Computed values

β-Al<sub>x</sub>In<sub>1−x</sub>GaO<sub>3</sub> (x = 0.5)/β-Al<sub>0.5</sub>In<sub>0.25</sub>Ga<sub>1.25</sub>O<sub>3</sub>, strained to β-Ga<sub>2</sub>O<sub>3</sub> (001)
functional: a dielectric-dependent hybrid with spin–orbit coupling
conduction band discontinuity ΔE<sub>c</sub> (positive if higher in the second layer): 0.206 eV
computed bandgap of the first layer: 4.815 eV
computed bandgap of the second layer: 5.159 eV

tetragonal Al<sub>2</sub>CaTe<sub>4</sub> (P4/nbm, tetragonal), temperature: 300 K
functional: r²SCAN+rVV10
κ<sub>L</sub> along a in a single 100 nm grain: 0.92 W/m·K
b-axis lattice thermal conductivity of a single 100 nm grain: 0.92 W/m·K
lattice contribution to the thermal conductivity along c within one grain of size 100 nm: 2.2 W/m·K